orthorhombic Bi$_{2}$OSe$_{2}$ (space group Cmc2$_{1}$), 300 K; r2SCAN+rVV10; third-order anharmonic force in classically sampled thermal configurations as a percent of the harmonic force: 19; 100 × τ$_{4ph}$⁻¹/τ$_{total}$⁻¹ for heat-carrying modes: 11; Wigner coherence term as a percentage of total κ$_{L}$: 21
rhombohedral Br$_{3}$IrTe$_{6}$ (space group R-3c), 300 K; r2SCAN+rVV10; third-order anharmonic force in classically sampled thermal configurations as a percent of the harmonic force: 16; 100 × τ$_{4ph}$⁻¹/τ$_{total}$⁻¹ for heat-carrying modes: 14; Wigner coherence term as a percentage of total κ$_{L}$: 11